Simulation summary

At the DFT-r2SCAN level, Li2MgPd4Al (R-3m) shows an average Li Bader charge of 0.85 e, an average Mg Bader charge of 1.57 e, an average Pd Bader charge of -1.27 e and an average Al Bader charge of 1.80 e.
At the DFT-r2SCAN level, LaNiAl3 (I4mm) shows an average La Bader charge of 1.38 e, an average Ni Bader charge of -2.59 e and an average Al Bader charge of 0.40 e.